Computed values

We ran r²SCAN with HSE06 band edges on a Si-on-vanadium substitution in Sr2VN3 (space group C2/c, monoclinic) (growth conditions most conducive to defect formation) (remark: further charges may be stable) and found that its defect formation energy at the valence band maximum (q = +1) is 1.36 eV and its defect formation energy at the valence band maximum (q = -1) is 1.41 eV. We ran dielectric-dependent PBE0 on a BaSiO3/GaN gate stack (remark: a learned potential made the glass) and found that its calculated band-gap energy of the gate insulator is 6.905 eV. We ran r2SCAN meta-GGA on Ti3Ir on Al2O3 (remark: a learned potential made the glass) and found that its work function of the separated electrode is 3.521 eV and its unrelaxed work of separation is 3.480 J/m^2. When Ga4SiTe4 (space group I-4, tetragonal) is calculated with HSEsol, the calculated smallest direct gap is 1.99 eV, the calculated band-gap energy (incl. SOC) is 1.37 eV, the mass density is 5.38 g cm⁻³ and the signed distance to the hull of all other phases (positive above) is 38 meV/atom.